Computed values

DFT (r2SCAN) predicts that InNb$_6$Te$_8$ (P$\bar{6}$) has an interband ε2 (3 eV) of 14 and an interband ε2 (5 eV) of 12. DFT (r2SCAN) predicts that Zr2NbPt (P4/mmm) has an interband ε2 (3 eV) of 12 and an interband ε2 (5 eV) of 13. r2SCAN+rVV10 gives EuAgBi (P63/mmc) an interband ε2 (0.5 eV) of 16, an interband ε2 (0.75 eV) of 11, an interband ε2 (1 eV) of 11, an interband ε2 (1.25 eV) of 8.4, an interband ε2 (1.5 eV) of 8.3 and an interband ε2 (2 eV) of 19. DFT (r2SCAN) predicts that Pt$_2$CuZn$_5$ (I4/mmm) has an interband ε2 (3 eV) of 7.2 and an interband ε2 (5 eV) of 7.7.